Computed values

LiBaCuSiTe4 (I-4) by HSE06 hybrid DFT → conventional cell volume 496.0 Å³, number of formula units Z 2